First-principles data

- LiAuI4 (Pc): optB86b-vdW unit cell volume 406.8 Å³, number of atoms in the cell 12
- Tl2Hg3S4 (C2/c): revPBE (remark: it relaxed far from the starting structure) cell volume 1383 Å³, number of atoms in the cell 36, volume per atom 38.43 Å³
- CsK2InCl6 (R-3): BLYP cell volume V (hexagonal axes) 1139 Å³, number of atoms in the cell 30
- Ta2Ti3C2N3 (P3m1): MACE-MPA-0 (machine-learned potential) cell volume 106.7 Å³, number of formula units Z 1
- MnPd7 (Fm-3m): r2SCAN meta-GGA unit cell volume (32 atoms) 477.4 Å³, volume per atom 14.92 Å³
- SrCu2NiF8 (P2/m): MACE-MPA-0 (machine-learned potential) (remark: not the ground state; doubtful) volume of the unit cell (12 atoms) 162.8 Å³
- PdIn2 (Fm-3m): AM05 unit cell volume (Z = 4) 257.0 Å³, volume per atom 21.41 Å³
- Sn3Pb6Si (R3m): PET-OMat-S (machine-learned potential) volume of the conventional unit cell (hexagonal axes) 1168 Å³, number of formula units Z 3
- ordered GaSb0.25As0.75 (P-43m): DFT (PBEsol) conventional cell volume 193.3 Å³, number of atoms in the cell 8
- cubic perovskite LaGaO3: SevenNet-l3i5 (machine-learned potential) unit cell volume (5 atoms) 59.88 Å³, volume per atom 11.98 Å³
- Mn3Al2C (P4132): DFT (PBEsol) unit cell volume (Z = 4) 258.2 Å³, volume per atom 10.76 Å³
- Ba5Sr2 (R-3m): r2SCAN meta-GGA conventional cell volume (hexagonal axes) 1307 Å³, number of atoms in the cell 21
- BaAu2P4 (I4/mmm): r2SCAN meta-GGA unit-cell volume 304.2 Å³, number of atoms in the cell 14
- CuCo2Ni (Pmm2): vdW-DF-C09 cell volume 42.68 Å³, number of formula units Z 1
- BaCd2Cr6O12 (P-6): PBE+U volume of the conventional unit cell 237.1 Å³, number of atoms in the cell 21
- NaMgPSO3·9H2O (P21): r2SCAN+rVV10 unit cell volume 613.4 Å³, number of atoms in the cell 68, volume per atom 9.020 Å³